[r2SCAN+rVV10] MgGa2Te4 [P-42m], T = 600 K: lattice thermal conductivity within one 100 nm grain (a) = 2.3 W/(m K), lattice thermal conductivity within one 100 nm grain (b) = 2.3 W/(m K), lattice thermal conductivity within one 100 nm grain (c) = 1.1 W/(m K)
[SevenNet-0 (machine-learned potential)] Sc2Te3 [I41md]: shear modulus (Hill average) = 4.37 GPa, Young's modulus (Hill average) = 11.50 GPa, elastic constant C11 = 25.32 GPa, elastic constant C12 = 6.08 GPa, elastic constant C13 = 4.45 GPa, elastic constant C33 = 15.40 GPa
[r2SCAN+rVV10] BaSrTa2O6 [P4/mmm]: volume = 13 Å³ per atom
[WC] BaLa2Cu [P4mm]: density of states within about 0.2 eV of the Fermi level = 1.150 states/eV per atom, mean Fermi velocity = 3.218 10⁵ m/s
[DFT-r2SCAN] Ta3V2B6 [Cmmm]: bulk modulus = 298 GPa
[DFT-r2SCAN] Rh2ZnAl [Fm-3m], uniaxial strain ∥ [001]: -1%: lowest optical phonon at the zone centre (negative if imaginary) = 203.3 cm⁻¹
[DFT-r2SCAN] Cs2KGdF6 [I4/m]: other spins edge below the valence band top = 0.86 eV, other spins edge above the conduction band bottom = 0.22 eV
[TPSS] AlGaTe3 [Imm2], 1:1 superlattice: hole mass (harmonic mean over directions) = 0.349 m_e, median energy of the optical transitions = 4.463 eV
[r2SCAN+rVV10] Cs2SrGeCl6 [Fm-3m]: electrons per atom (filled shells, Cs 5p) = 6.0, band centre from the valence band top (filled shells, Cs 5p) = -7.34 eV, electrons per atom (filled shells, Ge 4s) = 2.0, band centre from the valence band top (filled shells, Ge 4s) = -5.36 eV, electrons per atom (filled shells, Ge 4p) = 1.5, electrons per atom (filled shells, Cl 3p) = 5.7
[r2SCAN+rVV10] KGa2UCl8 [P2/m]: net magnetic moment = 0.0 μB per atom
[r2SCAN+SOC] K3AuGe4 [Pmmn], electrons in the conduction band (remark: The undoped crystal's own electrons and holes change the coefficient by 10 μV/K or more up to 10¹⁹ per cm³ at 900 K, and the second set's often at heavier doping and lower temperature too. Those values hang on the gap, and on giving electrons and holes the same relaxation time. r2SCAN usually makes a gap too narrow. HSE06 gives these bands a gap of 1.13 eV): highest power factor over relaxation time (300 K) = 10 ×10¹⁰ W/(m K² s), highest power factor over relaxation time (600 K) = 26 ×10¹⁰ W/(m K² s), highest power factor over relaxation time (900 K) = 39 ×10¹⁰ W/(m K² s)
[r2SCAN+rVV10] C28H20Cl6FeN4 [P-1]: elastic constant (C45) = 0.0 GPa, elastic constant (C46) = 1.0 GPa, elastic constant (C56) = 2.0 GPa